Calculated properties

revPBE+D3 gives Heusler Ni$_2$TiAl a volume of the unit cell of 193.9 Å³, a number of formula units Z of 4 and a volume per atom of 12.12 Å³.